Computed values

melt-quenched amorphous Si0.589C0.151N0.26:H (27 at.% H, 2.279 g/cc)
functional: r2SCAN+rVV10
remark: a learned potential made the glass
modulus of elasticity in tension: 120.609 GPa
bond length averaged over all bonds: 1.952 Å
formation energy per atom (E_form): -0.264 eV/atom
P: 0.683 GPa

Pb3CdZn2O6(OH)6 [P21/c]
functional: r2SCAN+rVV10
modulus of elasticity in tension: 145 GPa

monoclinic Zn2Sb3As [P21/c]
functional: r2SCAN
modulus of elasticity in tension: 66 GPa

melt-quenched amorphous Si0.353B0.176N0.471:H (15 at.% H, 2.541 g/cc)
functional: r2SCAN+rVV10
remark: a learned potential made the glass
modulus of elasticity in tension: 180 GPa
bond length averaged over all bonds: 1.719 Å
formation energy per atom (E_form): -0.716 eV/atom
P: 1.1 GPa